Simulation summary

PBEsol+DMFT at 600 K with a fixed double counting, paramagnetic predicts that Na2Ni12As7 (P-6) (double counting: fixed, kelvin: 600) has a paramagnet's gap by DMFT of 0.0 eV, a mass enhancement by DMFT of 1.3, an electronic heat capacity coefficient γ by DMFT, per formula unit of 33.3 mJ/(mol K²), a paramagnet's largest lasting local moment along one axis by DMFT of 0.1 μB and a largest instantaneous local moment along one axis by DMFT of 1.01 μB.
PBEsol+DMFT at 600 K with a fixed double counting, paramagnetic predicts that ScFeC2 (P4/nmm) (double counting: fixed, kelvin: 600) has a paramagnet's gap by DMFT of 0.0 eV, a mass enhancement by DMFT of 2.2, an electronic heat capacity coefficient γ by DMFT, per formula unit of 19.9 mJ/(mol K²), a lasting local moment by DMFT of 0.9 μB and an instantaneous local moment by DMFT of 1.96 μB.